Co2 Ir1 O4 in No. 164 was studied in r2SCAN+U (remark: the magnetic order is undecided), where its total spin moment equals 0.00 μB per formula unit. Within r2SCAN, Zr3In2Al in P4/mmm is found to have a total magnetic moment per formula unit of 0.00 Bohr magnetons. Within r2SCAN+U+rVV10, C2H14F4N2O2V in No. 2 is found to have a total magnetic moment per formula unit of 1.0 Bohr magnetons. Cd2 Na3 O6 Sb1 in No. 12 was studied in r2SCAN, where its magnetic moment per formula unit equals 0.00 μB. As1 Pd1 S1 in No. 198 was studied in r2SCAN, where its total spin moment per formula unit equals 0.00 μB. Fe1 Li1 S2 in No. 122 was studied in PBE, where its magnetic moment equals 0.00 μB/formula unit. GdRhSb2 in P4/nmm was studied in PBE+U, where its magnetic moment equals 0.00 μB per formula unit. Within HSE06, Hf4Ta4MnFe7 in P-43m (remark: another spin order may be lower) is found to have a magnetic moment of 3.52 μB/formula unit. Within r2SCAN, As2 Ba1 Cu2 in No. 139 is found to have a magnetic moment of 0.00 μB/formula unit. Within r2SCAN, Hf1 Si2 Zn1 in No. 129 is found to have a net moment of 0.00 μB/formula unit. Co1 Cu1 in No. 12 was studied in PBE (remark: another spin order may be lower), where its total spin moment per formula unit equals 1.59 μB. Within r2SCAN+rVV10, Al1 O7 Ta1 W1 in No. 14 is found to have a total magnetic moment of 0.00 μB per formula unit. Ti1 W1 in No. 227 was studied in r2SCAN, where its total magnetization equals 0.8 μB per formula unit. Se4 Ti1 Zr1 in No. 123 was studied in PBEsol (remark: another spin order may be lower), where its magnetic moment per formula unit equals 0.55 μB. Cu4 P10 Zn1 in No. 160 was studied in r2SCAN, where its net moment equals 0.00 μB/formula unit. Within r2SCAN+rVV10, TlCl in P63/mmc is found to have a magnetic moment of 0.00 μB/formula unit. Within r2SCAN+rVV10, As2 S3 Sc4 in No. 8 is found to have a magnetic moment per formula unit of 0.00 μB. Al1 Ge2 Nd1 in No. 164 was studied in HSE12 (remark: doubtful: it relaxed to a cell whose proportions differ from the given one's by over 8%; another spin order may be lower), where its total magnetic moment per formula unit equals 3.97 Bohr magnetons. MgFe4Al in F-43m was studied in r2SCAN, where its magnetic moment per formula unit equals 9.64 μB. Within HLE17, C6H15Cl3CuN2O in No. 33 (remark: another spin order may be lower) is found to have a net magnetic moment of 0.99 μB per formula unit. Within r2SCAN, Co1 Ni1 Zr2 in No. 225 is found to have a magnetic moment per formula unit of 0.15 μB. Co1 Se4 Ti2 in No. 12 was studied in optB88-vdW, where its magnetic moment per formula unit equals 0.39 μB. Ga3 Ni1 O3 in No. 150 was studied in r2SCAN (remark: the magnetic order is undecided), where its net moment per formula unit equals 0.09 μB. Within r2SCAN+rVV10, B1 Ge1 Mo1 in No. 63 is found to have a total magnetic moment of 0.00 μB per formula unit. K3 O12 Te4 in No. 123 was studied in r2SCAN, where its magnetic moment per formula unit equals 0.00 μB. Al1 Co1 Rh1 Ru1 in No. 156 was studied in r2SCAN (remark: another spin order may be lower), where its net magnetic moment equals 2.85 μB per formula unit. LiSrN in Pnma was studied in r2SCAN+rVV10, where its magnetic moment per formula unit equals 0.00 μB. F3 Fe4 O5 in No. 2 was studied in r2SCAN+U, where its total magnetic moment equals 4.00 μB per formula unit. Within r2SCAN, K2NiF4-type calcium orthogermanate in No. 139 is found to have a net magnetic moment of 0.00 μB/formula unit. Mo1 N6 Tc2 Zn2 in No. 1 was studied in r2SCAN, where its total magnetic moment per formula unit equals 0.00 Bohr magnetons. Ag2 Li3 O10 Tl5 in No. 12 was studied in r2SCAN, where its net magnetic moment equals 0.00 μB per formula unit. Within r2SCAN+rVV10, Ag3 Au2 Co3 Sn4 in No. 10 (remark: another spin order may be lower) is found to have a magnetic moment of 4.02 μB per formula unit.